copper antimony ditelluride (CuSbTe2) (space group No. 33) by r2SCAN+rVV10 → energy above hull 101 meV/atom, cohesive energy 2.99 eV/atom, density 6.15 g/cm³, formation energy with spin-orbit coupling 0.003 eV/atom
HfZrO4 (space group Pc), Sr on Hf's site next to W on Hf's site, an ordered alloy by PBE0 (remark: the host may rearrange around Sr_Hf–W_Hf(+2)) → binding energy (positive if they attract) (Sr_Hf(0) + W_Hf(+2) → Sr_Hf–W_Hf(+2)) 0.47 eV